Computed values

r2SCANh run on Ag2Al2Se3S (space group C2) finished: unit cell volume = 378.2 Å³, number of atoms in the cell = 16